Simulation summary

SrGaAlS4 (P4/nbm), at 300 K; r2SCAN meta-GGA; phononic part of the thermal conductivity for heat flow along the crystallographic a axis 2.2 W/m-K; phonon thermal conductivity along b 2.2 W/m-K; κph ∥ c 7.2 W/m-K